According to PET-OMAD-S (machine-learned potential), B3 beryllium selenide has a unit cell volume (Z = 4) of 135.1 Å³ and a volume per atom of 16.89 Å³.